DFT results

Compound & Symmetry & Functional & Remark & Pugh's ratio B/G & Longitudinal sound velocity [km s⁻¹] & Shear-wave speed c$_s$ [km s⁻¹] & Average sound speed v$_{avg}$ [km s⁻¹] & Debye temperature θ$_D$ [K] & Theoretical minimum κ$_L$ [W/m-K] \\
\hline
WFe5Al4 & P4/mmm & r2SCAN meta-GGA & metallic, and in good metals electrons carry most of the heat & 1.51 & 5.91 & 3.51 & 3.88 & 496 & 1.3 \\
trigonal AsMgO$_6$Rh & P$\bar{3}$1c & r2SCAN meta-GGA & - & 1.81 & 6.88 & 3.88 & 4.32 & 589 & 1.7 \\
rhombohedral Ba$_3$Cr$_2$O$_6$ (barium chromium oxide) & R$\bar{3}$c & r2SCAN+U & - & 2.15 & 5.44 & 2.91 & 3.25 & 395 & 1.0 \\
rhombohedral F$_2$HNa & R$\bar{3}$m & r2SCAN meta-GGA & - & 3.74 & 4.83 & 2.14 & 2.42 & 318 & 0.99 \\
Ba3Ag4Ge4 & Immm & r2SCAN meta-GGA & metallic, and in good metals electrons carry most of the heat & 2.05 & 3.61 & 1.96 & 2.19 & 220 & 0.48 \\
monoclinic SrPdGe (strontium palladium germanide) & P2$_1$/c & r2SCAN meta-GGA & metallic, and in good metals electrons carry most of the heat & 2.22 & 3.66 & 1.94 & 2.17 & 225 & 0.51 \\
cubic intermetallic ScPdCu$_4$ & F$\bar{4}$3m & r2SCAN meta-GGA & metallic, and in good metals electrons carry most of the heat & 2.75 & 5.12 & 2.53 & 2.85 & 357 & 1.0 \\
AuC3NH5Cl & P21/m & r2SCAN+rVV10 & - & 2.72 & 2.30 & 1.14 & 1.28 & 168 & 0.49 \\
BaMg9Ag3 & C2/m & r2SCAN meta-GGA & metallic, and in good metals electrons carry most of the heat & 2.15 & 4.31 & 2.31 & 2.58 & 270 & 0.62 \\
Ba2NbMoO6 & Fm-3m & r2SCAN+U & - & 1.72 & 6.65 & 3.80 & 4.23 & 523 & 1.4 \\
LaPd12 & I4/mmm & r2SCAN meta-GGA & metallic, and in good metals electrons carry most of the heat & 3.76 & 4.42 & 1.96 & 2.21 & 258 & 0.71 \\
monoclinic intermetallic FeCo$_3$ & C2/m & r2SCAN meta-GGA & metallic, and in good metals electrons carry most of the heat & 1.78 & 6.38 & 3.62 & 4.02 & 535 & 1.5 \\
orthorhombic intermetallic Au$_3$ZnGa$_2$ & Pmmn & r2SCAN meta-GGA & metallic, and in good metals electrons carry most of the heat & 2.78 & 3.38 & 1.67 & 1.87 & 217 & 0.57 \\
orthorhombic La$_3$AlO$_6$ (lanthanum aluminum oxide) & Cmc2$_1$ & r2SCAN meta-GGA & - & 2.54 & 5.75 & 2.92 & 3.27 & 390 & 1.0 \\
orthorhombic Mn$_2$C (manganese carbide) & Pbcn & r2SCAN meta-GGA & metallic, and in good metals electrons carry most of the heat & 1.68 & 6.58 & 3.79 & 4.21 & 572 & 1.6 \\
orthorhombic intermetallic Y$_2$IrPdGa$_4$ & Amm2 & r2SCAN meta-GGA & metallic, and in good metals electrons carry most of the heat & 2.25 & 4.53 & 2.39 & 2.67 & 303 & 0.75 \\